Calculated properties

1. orthorhombic Sr-Cu-Ga compound Sr₃Cu₂Ga₉ [Immm, orthorhombic]: r2SCAN spectral width of the hyperbolic regime 0.00 eV, average interband contribution to Im(ε) in the 800–2500 nm range 46
2. MnIr2Ga4 [R-3m]: r2SCAN spectral width of the hyperbolic regime 0.00 eV, average interband contribution to Im(ε) in the 800–2500 nm range 26